DFT results

Crystal & Symmetry & Method & Refractive index for 589 nm light polarised normal to the c axis & Refractive index for 589 nm light polarised parallel to the c-axis \\
\hline
RuTlCsBr$_6$ & P312 & r²SCAN+rVV10 shifted to the HSE06 gap & 0.37 & 2.03 \\